CsZn₂P₂ (No. 139), spin-orbit: if heavy by r2SCAN → resistivity at 300 K of a square wire 8 nm wide in r2SCAN, with any correction for spin-orbit coupling 37.5 μΩ cm
Sc₈N₅ (No. 166) by r2SCAN → resistivity at 300 K of a square wire 8 nm wide in r2SCAN, with any correction for spin-orbit coupling 36.6 μΩ cm, Drude lifetime of the electrons at 300 K in r2SCAN, with any correction for spin-orbit coupling 15.0 fs, phonon-limited resistivity at 77 K by Ziman's formula in r2SCAN, with any correction for spin-orbit coupling 1.99 μΩ cm, plasma energy in r2SCAN, with any correction for spin-orbit coupling 3.06 eV, rise of the phonon-limited resistivity with temperature at 300 K 0.451 % per K, ratio of the highest to the lowest resistivity by direction in r2SCAN, with any correction for spin-orbit coupling 9.85
Zr₄BN (No. 74) by r2SCAN → resistivity at 300 K of a square wire 8 nm wide in r2SCAN, with any correction for spin-orbit coupling 56.2 μΩ cm, Drude lifetime of the electrons at 300 K in r2SCAN, with any correction for spin-orbit coupling 21.7 fs, phonon-limited resistivity at 77 K by Ziman's formula in r2SCAN, with any correction for spin-orbit coupling 3.85 μΩ cm, plasma energy in r2SCAN, with any correction for spin-orbit coupling 2.64 eV, rise of the phonon-limited resistivity with temperature at 300 K in r2SCAN, with any correction for spin-orbit coupling 0.404 % per K, ratio of the highest to the lowest resistivity by direction in r2SCAN, with any correction for spin-orbit coupling 1.32
Y4AsSe3 (P4/mmm), spin-orbit: if heavy by r2SCAN → resistivity at 300 K of a square wire 8 nm wide in r2SCAN, with any correction for spin-orbit coupling 38.4 μΩ cm